First-principles data

Ni₅Si₃ (I4cm) | r2SCAN | C11 273 GPa | C12 228 GPa | C13 142 GPa | C33 169 GPa | C44 60.3 GPa | C66 96.6 GPa
C₈H₁₅Cl₃HgN₂ (Cc) | r2SCAN+rVV10 | C46 -1.5 GPa
Ti₅NbAl₂ (I4/mmm) | r2SCAN | C11 206 GPa | C12 59.5 GPa | C13 95.4 GPa | C33 169 GPa | C44 76.1 GPa | C66 18.1 GPa
Ti3Pd4As4 (Pm) | r2SCAN | C11 170 GPa | C12 105 GPa | C13 96.2 GPa | C22 196 GPa | C23 123 GPa | C33 248 GPa
V₃Ru₅ (Cmmm) | r2SCAN | C44 173 GPa | C55 148 GPa | C66 145 GPa
Y2SnTe (R-3m) | r2SCAN+rVV10 | C11 99.5 GPa | C12 32.5 GPa | C13 41.8 GPa | C33 91.4 GPa | C44 49.7 GPa | C14 17.7 GPa
Ti₂VSe₄ (Cm) | r2SCAN | C44 49.1 GPa | C55 40.6 GPa | C66 47.0 GPa | C15 -11.4 GPa | C25 9.6 GPa | C35 8.3 GPa
mawbyite (PbFe₂(AsO₄)₂(OH)₂) | r2SCAN+U | C46 1.1 GPa
YGaAl (C2/m) | r2SCAN | C46 0.3 GPa
AgMnO₂ (C2/m) | r2SCAN+U | C46 -0.6 GPa
TaVIrPt (Pmmm) | r2SCAN | C44 158 GPa | C55 210 GPa | C66 160 GPa
Ti₅ZnAl₂ (I4/mmm) | r2SCAN | C11 169 GPa | C12 58.7 GPa | C13 75.7 GPa | C33 92.4 GPa | C44 96.0 GPa | C66 78.5 GPa
Mg₈B₅N₁₀I (Imma) | r2SCAN | C44 33.6 GPa | C55 14.1 GPa | C66 14.8 GPa
LiFePO4 (Pnma) | r2SCAN+U | C11 147 GPa | C12 71.7 GPa | C13 60.5 GPa | C22 205 GPa | C23 49.1 GPa | C33 186 GPa
MgFeIrO₆ (P3̄1c) | r2SCAN+U | C11 301 GPa | C12 124 GPa | C13 111 GPa | C33 233 GPa | C44 97.4 GPa | C15 -14.2 GPa